DFT results

DFT (r2SCAN) run on rhombohedral Ag2 Ni1 Pd2 (R-3m) finished: compression modulus = 142 GPa
r²SCAN+rVV10 run on tetragonal K2 Se4 Sn1 Zn1 (I-42m) finished: distance to the convex hull = 0.0 meV per atom, cohesive energy per atom = 3.23 eV per atom, mass density = 4.50 g/cm3, formation energy per atom including spin-orbit coupling = -1.007 eV per atom
DFT (r2SCAN) run on orthorhombic La2 Ru3 (Fdd2) finished: ratio of absorption cross-section to particle volume for a small sphere suspended in water at wavelengths of 400 to 700 nm = 9.9 μm²/μm³, ratio of absorption cross-section to particle volume for a small sphere suspended in water at wavelengths of 700 to 1350 nm = 3.3 μm²/μm³
DFT (r2SCAN) run on LiNbF6 (R-3) finished: V/N = 13 Å3/atom
DFT (r2SCAN) run on TiFePt3 (C2/c) finished: Ti spin moment magnitude (with SOC) = 0.24 μB, Fe spin moment magnitude (with SOC) = 3.22 μB, Pt spin moment magnitude (with SOC) = 0.17 μB, net spin magnetisation including spin-orbit coupling = 3.30 μB per formula unit
PBEsol with spin–orbit coupling run on hexagonal Al3 Cu2 Pt1 Zr3 (P-62m) finished: plasma frequency along the a axis = 2.1 eV, ħω_p,c = 2.7 eV
DFT (r2SCAN) run on rhombohedral C4 N1 Zr5 (R-3m), (10-110) slab, C4 N1 Zr5 termination above C4 N1 Zr5 finished: surface energy γ = 1.7 J m-2
DFT (r2SCAN) run on Li3PtRh3O8 (R-3m) finished: electron effective mass m* = 1.20 m₀